DFT results

r2SCAN gives Ta₂Ge₃ in I4/mmm a ρλ along the c-axis of 10.36 10⁻¹⁶ Ω m².
r2SCAN predicts that SrAg₃Si₂ in P6/mmm has a ρλ along the c-axis of 12.19 10⁻¹⁶ Ω m².